First-principles data

orthorhombic Co4Fe5Si3 (Imm2) by GGA-PBEsol (remark: doubtful; another spin order may be lower) => magnetic moment 15.41 μB per formula unit